Simulation summary

r2SCAN+U predicts that a configurationally random alloy of (V0.875Ga0.125)2O3 [C2/c, No. 15] has a mean abs. μ_spin in V spheres of 1.47 μB.